DFT-r2SCAN gives HfTi$_3$Ge$_4$Si$_4$ (C2, monoclinic) a unit cell volume of 369.7 Å³ and a number of formula units Z of 2.
DFT (LDA) gives Mn$_3$Al (Fm$\bar{3}$m, cubic) (remark: not the ground state; doubtful) a unit cell volume (16 atoms) of 170.1 Å³ and a volume per atom of 10.63 Å³.
DFT-PBEsol predicts that PdSeS (P21/c) has a unit cell volume of 236.8 Å³ and a number of atoms in the cell of 12.
MACE-MPA-0 (machine-learned potential) gives Mn$_5$Ga$_3$ (I4/mcm, tetragonal) a unit cell volume (32 atoms) of 442.6 Å³.
DFT (LDA) predicts that InSbSeTe$_2$ (P2$_1$/m, monoclinic) has a unit cell volume of 287.8 Å³ and a number of formula units Z of 2.
BEEF-vdW predicts that RuRh$_3$ (P$\bar{6}$m2, hexagonal) has a unit cell volume (4 atoms) of 56.83 Å³.
DFT-PBE predicts that Sr$_2$HfTiO$_6$ (I4/m, tetragonal) has a unit cell volume (20 atoms) of 261.6 Å³.
DFT-PBEsol gives YTiAl (P4/nmm, tetragonal) a unit cell volume (6 atoms) of 132.1 Å³ and a volume per atom of 22.01 Å³.